GaIr2Sc (Fm-3m); r2SCAN; average Bader charge of Sc: 1.60 e; average Bader charge of Ir: -1.14 e; average Bader charge of Ga: 0.67 e
CaYCuS3 (Pnma); r2SCAN; average Bader charge of Ca: 1.54 e; average Bader charge of Y: 2.00 e; average Bader charge of Cu: 0.37 e; average Bader charge of S: -1.30 e
Pb2LiB5O10 (P21/m); r2SCAN; average Bader charge of Li: 0.90 e; average Bader charge of Pb: 1.49 e; average Bader charge of B: 2.42 e; average Bader charge of O: -1.60 e
Ag3Pd12V (P4/mmm); r2SCAN; average Bader charge of V: 1.32 e; average Bader charge of Pd: -0.15 e; average Bader charge of Ag: 0.15 e
Ni2IrZn8 (C2/m); r2SCAN; average Bader charge of Ni: -0.31 e; average Bader charge of Ir: -1.09 e; average Bader charge of Zn: 0.21 e
Na3Fr2I5 (C2/m); r²SCAN+rVV10; average Bader charge of Fr: 0.82 e; average Bader charge of Na: 0.87 e; average Bader charge of I: -0.85 e
V2AlTlO8 (C2/m); r2SCAN; average Bader charge of Tl: 1.75 e; average Bader charge of Al: 2.60 e; average Bader charge of V: 2.28 e; average Bader charge of O: -1.11 e
AgCrTiS4 (P2/m); r2SCAN; average Bader charge of Ag: 0.55 e; average Bader charge of Cr: 1.39 e; average Bader charge of Ti: 1.86 e; average Bader charge of S: -0.95 e